| formula | symmetry | method | remark | result |
|---|---|---|---|---|
| Co3ZnF8 | C222 | r2SCAN+U | - | elastic stiffness C11 77.4 GPa; elastic stiffness C12 38.4 GPa; elastic stiffness C13 49.8 GPa; elastic stiffness C22 79.6 GPa; elastic stiffness C23 42.0 GPa; elastic stiffness C33 128 GPa |
| SbScSe2Te | Cm | rev-vdW-DF2 | doubtful: it includes the strain energy of another functional's geometry | enthalpy of formation -0.89 eV per atom |
| IrFeMg2O6 | R3 | r2SCAN+U | - | principal component of the electric field gradient at the iron site 2.70 ×10²¹ V/m²; electric field gradient asymmetry η at the iron nucleus 0.32 |
| TaCuO3F | P-1 | r2SCAN+U | - | average QTAIM atomic volume of Cu 10.3 Å³; average QTAIM atomic volume of Ta 9.5 Å³; average QTAIM atomic volume of O 14.0 Å³; average QTAIM atomic volume of F 13.0 Å³ |